tetragonal HfAuMn in I4mm, #107 by HSE (remark: not the ground state) => electronic DOS in a window of about ±0.4 eV centered on the Fermi energy 0.373 states/eV per atom, maximum atom-resolved spin moment 4.186 μB
monoclinic Hf₂Zr₂Se₅Te₃ in Pm, #6 by r2SCAN+D3(BJ)-ATM => electronic DOS in a window of about ±0.4 eV centered on the Fermi energy 0.144 states/eV per atom
cubic HfZr₃P₄ in Pm3̄m, #221 by r2SCAN+SOC => electronic DOS in a window of about ±0.4 eV centered on the Fermi energy 0.440 states/eV per atom
orthorhombic NbCrB₃ in Amm2, #38, 1:1 superlattice by optPBE-vdW => electronic DOS in a window of about ±0.4 eV centered on the Fermi energy 0.472 states/eV per atom, spin polarization near the Fermi level 8.56 %, maximum atom-resolved spin moment 1.194 μB
hexagonal Ti₂PtAl₃ in P6₃/mmc, #194, neutral aluminum antisite on the platinum site, calculated in a cell of 36 atoms by GGA-PBEsol => electronic DOS in a window of about ±0.4 eV centered on the Fermi energy 0.881 states/eV per atom, spin polarization near the Fermi level -4.29 %, maximum atom-resolved spin moment 0.270 μB
rhombohedral La₂Co₂Si in R3̄m, #166 by r2SCAN+rVV10 => electronic DOS in a window of about ±0.4 eV centered on the Fermi energy 0.969 states/eV per atom
tetragonal UIr₂Ge₂ in I4/mmm, #139 by BEEF-vdW (remark: not the ground state) => electronic DOS in a window of about ±0.4 eV centered on the Fermi energy 1.439 states/eV per atom, spin polarization near the Fermi level 67.25 %, maximum atom-resolved spin moment 2.298 μB
cubic TiRhCoZn in F4̄3m, #216 by GGA-PBEsol => electronic DOS in a window of about ±0.4 eV centered on the Fermi energy 0.323 states/eV per atom
cubic Ir₇Ga in Fm3̄m, #225, iridium-site nickel (next to 12 Ir), 14.3% Ni doping by HISS => electronic DOS in a window of about ±0.4 eV centered on the Fermi energy 0.835 states/eV per atom
monoclinic Sc₃AsTe₃ in P2₁/m, #11 by r2SCAN+D3(BJ) => electronic DOS in a window of about ±0.4 eV centered on the Fermi energy 0.172 states/eV per atom
tetragonal VCoGe₂ in P4/nmm, #129 by GGA-PBEsol => electronic DOS in a window of about ±0.4 eV centered on the Fermi energy 0.837 states/eV per atom
tetragonal YTaGe in I4/mmm, #139, neutral native tantalum interstitial, calculated in a cell of 30 atoms by GGA-PBEsol => electronic DOS in a window of about ±0.4 eV centered on the Fermi energy 0.703 states/eV per atom
MgYPd5P2 in P4/mmm, neutral Pd vacancy (14-fold site), 36-atom cell by GGA-PBEsol => electronic DOS in a window of about ±0.4 eV centered on the Fermi energy 0.296 states/eV per atom
tetragonal Ti₃MnRh₂ in P4/mmm, #123, neutral vacancy on the titanium sublattice (8-fold site), calculated in a cell of 24 atoms by r²SCAN => electronic DOS in a window of about ±0.4 eV centered on the Fermi energy 0.441 states/eV per atom
tetragonal V₂FeIr₉ in P4/mmm, #123 by HSEsol (remark: not the ground state) => electronic DOS in a window of about ±0.4 eV centered on the Fermi energy 0.438 states/eV per atom, spin polarization near the Fermi level 18.55 %, maximum atom-resolved spin moment 3.710 μB
cubic BaCaZnIn in F4̄3m, #216 by HSE => electronic DOS in a window of about ±0.4 eV centered on the Fermi energy 0.624 states/eV per atom
tetragonal LaRh₂P₂ in P4/nmm, #129 by AM05 => electronic DOS in a window of about ±0.4 eV centered on the Fermi energy 0.541 states/eV per atom
Hf2Zr3TiFeSe2 in Cm by HSEsol => electronic DOS in a window of about ±0.4 eV centered on the Fermi energy 0.488 states/eV per atom
monoclinic NbMo₂Pt₂Ge₆ in Cm, #8 by GGA-PBEsol => electronic DOS in a window of about ±0.4 eV centered on the Fermi energy 0.546 states/eV per atom
rhombohedral Zr₂WTi₂C₅ in R3m, #160, R3m ordering, 12% unlike pairs by GGA-PBEsol => electronic DOS in a window of about ±0.4 eV centered on the Fermi energy 0.236 states/eV per atom, arithmetic mean of the Voigt and Reuss shear moduli 193.8 GPa, Young's modulus (Voigt–Reuss–Hill average) 470.6 GPa, E_rel (reference: R3̄m ordering, 0% unlike pairs) 2.115 meV per atom, Poisson's ratio (Hill) 0.214, longitudinal sound velocity v_l (polycrystalline) 8.235 km/s
tetragonal HfTiCu₂Ge₄ in P4mm, #99, titanium-site zirconium, 1/4 substitution by GGA-PBEsol => electronic DOS in a window of about ±0.4 eV centered on the Fermi energy 0.401 states/eV per atom
hexagonal Mg₂IrAl₃ in P6₃/mmc, #194, neutral aluminum antisite on the magnesium site, calculated in a cell of 36 atoms by DFT-LDA => electronic DOS in a window of about ±0.4 eV centered on the Fermi energy 0.390 states/eV per atom
Zn3GaO4 in I-42m, neutral Ga-on-Zn antisite (site 1 of 2), 32-atom cell by GGA-PBEsol => electronic DOS in a window of about ±0.4 eV centered on the Fermi energy 0.108 states/eV per atom
SrSi6 in Cmcm by WC => electronic DOS in a window of about ±0.4 eV centered on the Fermi energy 0.305 states/eV per atom
In3AsSb2 in C2/m, Te substituting for Sb (next to 5 In and 1 Sb), 1 in 8 by r²SCAN => electronic DOS in a window of about ±0.4 eV centered on the Fermi energy 0.359 states/eV per atom
hexagonal molybdenum monoarsenide (MoAs) in P6₃/mmc, #194 by HSE => electronic DOS in a window of about ±0.4 eV centered on the Fermi energy 0.350 states/eV per atom, arithmetic mean of the Voigt and Reuss shear moduli 137.0 GPa, Young's modulus (Voigt–Reuss–Hill average) 337.2 GPa, Poisson's ratio (Hill) 0.231, longitudinal sound velocity v_l (polycrystalline) 6.597 km/s, shear sound speed (polycrystalline) 3.904 km/s
Mg4NbS5 in I4/m by GGA-PBEsol => electronic DOS in a window of about ±0.4 eV centered on the Fermi energy 0.457 states/eV per atom, arithmetic mean of the Voigt and Reuss shear moduli 41.11 GPa, Young's modulus (Voigt–Reuss–Hill average) 106.9 GPa, elastic tensor component C11 161.4 GPa, elastic tensor component C12 50.07 GPa, elastic tensor component C13 40.74 GPa
tetragonal TiCoGe₂ in P4/nmm, #129, neutral vacancy on the germanium sublattice (4-fold site), calculated in a cell of 32 atoms by r²SCAN => electronic DOS in a window of about ±0.4 eV centered on the Fermi energy 0.589 states/eV per atom
trigonal Hf₃PtAl₃Ge₂ in P31m, #157 by HSE => electronic DOS in a window of about ±0.4 eV centered on the Fermi energy 0.484 states/eV per atom
monoclinic CrRhPtPd in Pm, #6 by r²SCAN => electronic DOS in a window of about ±0.4 eV centered on the Fermi energy 0.819 states/eV per atom, maximum atom-resolved spin moment 2.786 μB
cubic Ir₇Zn in Fm3̄m, #225, neutral carbon interstitial defect, calculated in a cell of 32 atoms by r2SCAN+SOC (remark: doubtful) => electronic DOS in a window of about ±0.4 eV centered on the Fermi energy 0.743 states/eV per atom
B19 TiPd in Pmma by optB88-vdW => electronic DOS in a window of about ±0.4 eV centered on the Fermi energy 1.194 states/eV per atom